{"compound": "BCRu", "space_group": "Pmm2", "system": "periodic 1/1 multilayer", "method": "PBEsol+DMFT", "electronic heat capacity coefficient γ [mJ/(mol K²)]": 5.559}
{"compound": "Rh2S3Sn", "space_group": "P-3m1", "method": "DFT-r2SCAN", "energy above hull [meV/atom]": 101, "cohesive energy [eV/atom]": 4.36, "states at Fermi level [per eV per atom]": 0.16, "unenhanced Sommerfeld coefficient [mJ/(mol K²)]": 2.22, "density [g/cm³]": 6.50, "formation energy with spin-orbit coupling [eV/atom]": -0.528}
{"compound": "In4Sb3Se", "space_group": "I-42m", "method": "r²SCAN+rVV10", "energy above hull [meV/atom]": 103, "cohesive energy [eV/atom]": 2.92, "states at Fermi level [per eV per atom]": 0.26, "unenhanced Sommerfeld coefficient [mJ/(mol K²)]": 4.88, "density [g/cm³]": 5.44, "formation energy with spin-orbit coupling [eV/atom]": -0.212}
{"compound": "NRh2Zr6", "space_group": "C2/m", "method": "DFT-r2SCAN", "energy above hull [meV/atom]": 10, "cohesive energy [eV/atom]": 6.39, "states at Fermi level [per eV per atom]": 0.87, "unenhanced Sommerfeld coefficient [mJ/(mol K²)]": 18.45, "density [g/cm³]": 7.52}
{"compound": "Hg2BeTe3", "space_group": "Cmc21", "method": "r²SCAN+rVV10, harmonic, at constant volume", "harmonic heat capacity at 298 K by r2SCAN [J/(mol K)]": 139.8}
{"compound": "Co2Ge2La", "space_group": "I4/mmm", "method": "DFT-r2SCAN", "vibrational entropy (50 K) [J/(mol K)]": 14.5, "vibrational entropy (100 K) [J/(mol K)]": 53.5, "vibrational entropy (200 K) [J/(mol K)]": 119.5, "vibrational entropy (298 K) [J/(mol K)]": 165.0, "vibrational entropy (600 K) [J/(mol K)]": 249.0, "vibrational entropy (1000 K) [J/(mol K)]": 312.5}
{"compound": "KCr3(SO4)2(OH)6", "space_group": "R-3m", "method": "r²SCAN+U", "vibrational entropy (50 K) [J/(mol K)]": 18, "vibrational entropy (100 K) [J/(mol K)]": 78, "vibrational entropy (200 K) [J/(mol K)]": 218, "vibrational entropy (298 K) [J/(mol K)]": 351, "vibrational entropy (600 K) [J/(mol K)]": 666, "vibrational entropy (1000 K) [J/(mol K)]": 944}
{"compound": "AsNiRh", "space_group": "P4/nmm", "method": "DFT-r2SCAN", "energy above hull [meV/atom]": 0.0, "cohesive energy [eV/atom]": 4.75, "states at Fermi level [per eV per atom]": 0.14, "unenhanced Sommerfeld coefficient [mJ/(mol K²)]": 0.99, "density [g/cm³]": 10.01, "measured": "density = 10.19 g/cm³ (zaccariniite, Cu2Sb type, calculated from X-ray cell)"}
{"compound": "In9Ni4Sc11", "space_group": "Cmmm", "method": "DFT-r2SCAN", "energy above hull [meV/atom]": 2, "cohesive energy [eV/atom]": 4.11, "states at Fermi level [per eV per atom]": 0.47, "unenhanced Sommerfeld coefficient [mJ/(mol K²)]": 26.9, "density [g/cm³]": 6.10}
{"compound": "BaO4Y2", "space_group": "Pnma", "system": "element: Ba", "method": "r²SCAN, harmonic, at constant volume", "harmonic heat capacity at 298 K by r2SCAN [J/(mol K)]": 147.7}
{"compound": "ZrCrFe", "space_group": "Amm2", "method": "DFT-r2SCAN", "energy above hull [meV/atom]": 119, "cohesive energy [eV/atom]": 4.59, "states at Fermi level [per eV per atom]": 0.75, "unenhanced Sommerfeld coefficient [mJ/(mol K²)]": 5.31, "density [g/cm³]": 7.11}
{"compound": "AgF5Pd", "space_group": "Immm", "method": "DFT-r2SCAN", "energy above hull [meV/atom]": 22, "cohesive energy [eV/atom]": 3.04, "states at Fermi level [per eV per atom]": 0.25, "unenhanced Sommerfeld coefficient [mJ/(mol K²)]": 4.13, "density [g/cm³]": 4.87}
{"compound": "Cu2Pd8Pt", "space_group": "C2/m", "method": "DFT-r2SCAN", "energy above hull [meV/atom]": 10, "cohesive energy [eV/atom]": 4.26, "states at Fermi level [per eV per atom]": 1.24, "unenhanced Sommerfeld coefficient [mJ/(mol K²)]": 32.2, "density [g/cm³]": 12.3, "formation energy with spin-orbit coupling [eV/atom]": -0.051}
{"compound": "CaCO3", "space_group": "C2/c", "method": "r²SCAN, harmonic, at constant volume", "harmonic heat capacity at 298 K by r2SCAN [J/(mol K)]": 78.5, "measured": "CaCO3 (phase not stated): heat capacity = 81.25 J/(mol K) (298 K, polymorph not named, listed separately from calcite)"}
{"compound": "Nb3AlN2", "space_group": "P63/mmc", "method": "PBEsol+DMFT", "electronic heat capacity coefficient γ [mJ/(mol K²)]": 8.340}
{"compound": "BaRhAsF", "space_group": "P4/nmm", "method": "DFT-r2SCAN", "energy above hull [meV/atom]": 0.0, "cohesive energy [eV/atom]": 4.97, "states at Fermi level [per eV per atom]": 0.32, "unenhanced Sommerfeld coefficient [mJ/(mol K²)]": 3.00, "density [g/cm³]": 6.71}